Calculations on Cd$_2$SbBr$_2$ [P2$_1$/c] with r2SCAN+D4 yield a signed distance to the hull of all other phases (positive above) of 41 meV atom⁻¹.
With r2SCAN+rVV10, we obtain for Li$_2$C$_2$O$_4$·8H$_2$O [P$\bar{1}$] a signed distance to the hull of all other phases (positive above) of 39 meV atom⁻¹.
Calculations on Ga$_{19}$P$_7$Se$_{13}$ [Cm] with r2SCAN+rVV10 yield a signed distance to the hull of all other phases (positive above) of 29 meV atom⁻¹.
With r²SCAN, we obtain for Mn$_4$Fe$_2$Ga$_3$ [P$\bar{3}$m1] a signed distance to the hull of all other phases (positive above) of 53 meV atom⁻¹ and a total density of states (TDOS) at E$_F$ of 0.56 per eV per atom.